columbium (Nb)
functional: SevenNet-0 (machine-learned potential)
volume of the conventional unit cell: 36.58 Å³
number of atoms in the cell: 2

Cu3Au-type CdPt3
functional: PBE
unit-cell volume: 65.99 Å³
number of formula units Z: 1